| formula | symmetry | case | functional | adsorption energy of intact H₂O (RPBE) [eV] |
|---|---|---|---|---|
| TiW3 | Immm | (001) surface | RPBE | -0.30 |